First-principles data

r2SCAN meta-GGA gives BiY2NaS2(01-13) (space group P-3m1, trigonal) a surface formation energy of 0.48 J/m2.
r2SCAN meta-GGA predicts that the (001) facet of SrHfO3 (strontium hafnate) (space group Pnma, orthorhombic) (terminated by 2 O over O) has a surface formation energy of 1.44 J/m2.
r2SCAN meta-GGA predicts that WV3N4(30-31) (space group P-6m2, hexagonal) has a surface formation energy of 3.00 J/m2.
HSE06 hybrid DFT predicts that CrBaS2(100) (space group P4/nmm, tetragonal) (4.5 Å slab) (remark: doubtful: it includes the strain energy of another functional's geometry) has a surface formation energy of 0.52 J/m2.
r2SCAN meta-GGA predicts that AsHS2(010) (space group Cc, monoclinic) has a surface formation energy of 0.07 J/m2.
r2SCAN meta-GGA predicts that the (116) surface of AgInGaAsS2 (space group Imm2) has a surface formation energy of 0.43 J/m2.
HSE06 hybrid DFT predicts that the (10-10) surface of SrRh2 (space group P63/mmc) (4.7 Å film) (remark: doubtful: it includes the strain energy of another functional's geometry) has a surface formation energy of 1.04 J/m2.
r²SCAN+rVV10 predicts that TiP-type zirconium monoarsenide(10-12) has a surface formation energy of 1.65 J/m2.